Simulation summary

With r²SCAN, we obtain for TaMo$_{3}$ (space group Pm$\bar{3}$m, cubic) a volume of the unit cell of 66.32 Å³ and a number of atoms in the cell of 4.

With HSEsol, we obtain for Sr$_{12}$Mg$_{2}$ZrAs$_{8}$Te$_{4}$ (space group P2, monoclinic) a volume of the unit cell (27 atoms) of 839.2 Å³.

With r²SCAN+rVV10, we obtain for RhSe$_{6}$Cl$_{3}$ (space group R$\bar{3}$c, rhombohedral) a volume of the unit cell (hexagonal axes) of 1408 Å³, a number of formula units Z of 6 and a volume per atom of 23.46 Å³.

With PBE+D3, we obtain for CuAu-ordered In$_{0.5}$Ga$_{0.5}$Sb a volume of the unit cell of 129.0 Å³ and a number of atoms in the cell of 4.

With PET-OMat-S (machine-learned potential), we obtain for InGa$_{3}$AsSb$_{3}$ (space group R3m, rhombohedral) a volume of the unit cell (hexagonal axes) of 721.8 Å³, a number of formula units Z of 3 and a volume per atom of 30.07 Å³.

Calculations on LaPb$_{2}$ (space group P6/mmm, hexagonal) with GGA-PBEsol yield a volume of the unit cell (Z = 1) of 91.71 Å³.

Calculations on V$_{5}$ReH$_{3}$ (space group Cm, monoclinic) with r²SCAN yield a volume of the unit cell (18 atoms) of 175.5 Å³.

With GGA-PBE, we obtain for W6Ir5Pt (space group Pmm2) a volume of the unit cell of 181.2 Å³ and a number of atoms in the cell of 12.

With r²SCAN, we obtain for MgCd$_{2}$O$_{3}$ (space group Cmc2$_{1}$, orthorhombic) a volume of the unit cell of 349.0 Å³ and a number of formula units Z of 4.

With mBEEF, we obtain for HgTaNi₂ (space group P4/mmm) a volume of the unit cell (Z = 1) of 58.63 Å³ and a volume per atom of 14.66 Å³.

With vdW-DF-cx, we obtain for Li$_{4}$AgBr$_{5}$ (space group R3m, rhombohedral) a volume of the unit cell (hexagonal axes, 30 atoms) of 803.8 Å³.

Calculations on Mn$_{2}$Bi (space group P4/nmm, tetragonal) with AM05 (remark: not the ground state) yield a volume of the unit cell of 101.8 Å³ and a number of atoms in the cell of 6.